First-principles data

r²SCAN gives Cs3GdF6 in I4/m a conventional cell volume of 481.4 Å³ and a number of atoms in the cell of 20.